Computed values

* Rb4H4Te2O10·10H2O in P-1: r2SCAN shifted to the HSE06 gap energy at which direct absorption first reaches 1 per micrometre 5.57 eV, computed absorption onset energy minus bandgap 0.37 eV, energy at which direct absorption first reaches 10 per micrometre 6.08 eV, optical absorption coefficient for vertical transitions at a wavelength of 589 nm 0.00 per μm, ideal solar cell efficiency for a 0.5 μm thick absorber with direct absorption only 0.0 %
* thionyl difluoride in Cm: HSE06 computed bandgap energy 6.68 eV
* ordered V2Sn0.5Ge0.5N in P-6m2: r2SCAN ε″ (interband, 0.5 eV) 32, ε″ (interband, 0.75 eV) 49, ε″ (interband, 1 eV) 50, ε″ (interband, 1.25 eV) 31, ε″ (interband, 1.5 eV) 25, ε″ (interband, 2 eV) 16
* Ga5Ba6O in R-3c, (0001) surface plane, top layer half a layer of O, then Ga: r2SCAN work function 2.72 eV